DFT results

With r2SCAN, we obtain for Ca$_{4}$Cu$_{5}$Sn$_{3}$ in Cm, no. 8 a computed E$_{g}$^SOC of 0.00 eV.

Calculations on WMn$_{5}$ in F-43m, no. 216 with r2SCAN yield a computed E$_{g}$^SOC of 0.00 eV.

Calculations on Mn2TaS6 in C2/m with r2SCAN+rVV10 yield a computed E$_{g}$^SOC of 0.00 eV.

With HSE06, we obtain for Sr$_{10}$Cu$_{5}$W$_{4}$MoO$_{30}$ in I4/m, no. 87 a computed E$_{g}$^SOC of 3.13 eV.

With HSE06, we obtain for a random mixed crystal of AgGa$_{0.1}$In$_{0.9}$Te$_{2}$ in I-42d, no. 122 a computed E$_{g}$^SOC of 0.83 eV and a computed band gap bowing parameter of 0.07 eV.

With HSE06, we obtain for Y2BiAs in R-3m a computed E$_{g}$^SOC of 0.00 eV.

Calculations on Mg$_{4}$Pt$_{2}$In$_{5}$ in P2/m, no. 10 with r2SCAN yield a computed E$_{g}$^SOC of 0.00 eV.

Calculations on Ba$_{4}$Pt in Cmce, no. 64 with r2SCAN+rVV10 yield a computed E$_{g}$^SOC of 0.00 eV.

Calculations on Y2CrPt3Si4 in P-4m2 with r2SCAN yield a computed E$_{g}$^SOC of 0.00 eV.

Calculations on CsOsIrP$_{2}$ in I-4m2, no. 119 with HSE06 yield a computed E$_{g}$^SOC of 0.00 eV.

With HSE06, we obtain for a random alloy of CuAl0.367Sc0.633O2 in R-3m a computed E$_{g}$^SOC of 3.53 eV, a computed E$_{g}$ (direct) of 3.65 eV and a computed band gap bowing parameter of 0.80 eV.

With r2SCAN, we obtain for Hf$_{2}$NbPt in P4/mmm, no. 123 a computed E$_{g}$^SOC of 0.00 eV.

Calculations on Mg$_{3}$Rh$_{3}$Sb in R-3m, no. 166 with HSE06 yield a computed E$_{g}$^SOC of 0.00 eV.

Calculations on Tm$_{3}$Ir in Pnma, no. 62 with r2SCAN (remark: 4f levels left out) yield a computed E$_{g}$^SOC of 0.00 eV.

With HSE06, we obtain for a random alloy of Ga0.75Al1.25O3 in R-3c a computed E$_{g}$^SOC of 6.35 eV, a computed E$_{g}$ (direct) of 6.48 eV and a computed band gap bowing parameter of 2.19 eV.

Calculations on Ag$_{2}$BiS$_{3}$ in P-1, no. 2 with HSE06 yield a computed E$_{g}$^SOC of 0.00 eV.